Calculated properties

formula & symmetry & theory & result \\
\hline
rhombohedral Y₈As₃TeSe₄ & R-3m, No. 166 & r2SCAN+rVV10 & Te 5s-band center vs. EF (occupied states) -12.93 eV; occupation n_5p per Te atom 4.5; Te 5p-band center vs. EF (occupied states) -4.52 eV; occupation n_4p per Se atom 4.6; Se 4p-band center vs. EF (occupied states) -4.98 eV \\
orthorhombic BaNiNp₂S₄ & Cmcm, No. 63 & r2SCAN meta-GGA & Np 5f-band center vs. EF (occupied states) -0.93 eV; occupation n_3p per S atom 4.7; S 3p-band center vs. EF (occupied states) -4.34 eV \\
YMnFeP2 & I-4m2 & r2SCAN meta-GGA & P 3p-band center vs. EF (occupied states) -5.02 eV \\
orthorhombic CsNiUS₃ & Cmcm, No. 63 & r2SCAN+rVV10 & U 5f-band center vs. EF (occupied states) -1.02 eV; occupation n_3p per S atom 4.6; S 3p-band center vs. EF (occupied states) -3.69 eV \\
monoclinic Y₆GeBi₂Te₃ & C2/m, No. 12 & r2SCAN+rVV10 & Bi 6s-band center vs. EF (occupied states) -11.44 eV; occupation n_6p per Bi atom 3.9; Bi 6p-band center vs. EF (occupied states) -2.83 eV; occupation n_5s per Te atom 1.6; Te 5s-band center vs. EF (occupied states) -12.57 eV; occupation n_5p per Te atom 4.6 \\
La8SiAs3Te4 & R-3m & r2SCAN+rVV10 & As 4s-band center vs. EF (occupied states) -10.52 eV; occupation n_4p per As atom 3.8; As 4p-band center vs. EF (occupied states) -2.53 eV; occupation n_5s per Te atom 1.6; Te 5s-band center vs. EF (occupied states) -11.86 eV; occupation n_5p per Te atom 4.4 \\
monoclinic Cs₂TlTeSe & P2₁/m, No. 11 & r2SCAN+rVV10 & Te 5s-band center vs. EF (occupied states) -10.75 eV; occupation n_5p per Te atom 4.6; Te 5p-band center vs. EF (occupied states) -1.98 eV; occupation n_4p per Se atom 5.0; Se 4p-band center vs. EF (occupied states) -1.48 eV \\